DFT results

[WC] Mg2NF (space group I41/amd), (001) surface, 10.0 Å film (remark: doubtful: it includes the strain energy of another functional's geometry): γ_surf = 0.90 J/m^2
[DFT-r2SCAN] tetragonal HfMn₄Al₈ (space group I4/mmm): R at λ = 450 nm = 47 %, R at λ = 550 nm = 47 %, R at λ = 633 nm = 52 %, R at λ = 650 nm = 54 %